Computed values

formula; symmetry; theory; permittivity at 633 nm (ε1); permittivity at 633 nm (ε2)
Al2Ga9Mg; P4/mmm, #123; DFT (r2SCAN); -59; 18
La8As3NTe4; R-3m, #166; r2SCAN+rVV10; 7.2; 2.4
YNi3Sn2; P-62m; DFT (r2SCAN); -1.8; 15
GaPtPdLi; I-4m2, #119; DFT (r2SCAN); -8.8; 15
Ir2Ni2V; C2/m, #12; DFT (r2SCAN); -1.2; 43
Zr2Cu3AuAl2; P3m1; DFT (r2SCAN); 11; 21
GaLaSi; P3m1, #156; DFT (r2SCAN); 0.61; 18
GdRh2B2C; I4/mmm; DFT (r2SCAN); 3.3; 18
Ir3Ni; C2/m, #12; DFT (r2SCAN); -26; 37
InAgPtMg; F-43m, #216; DFT (r2SCAN); -7.5; 4.6
CdPt2Si; Pmmn, #59; DFT (r2SCAN); -1.6; 15
Be3Ti; R-3m, #166; DFT (r2SCAN); 0.30; 20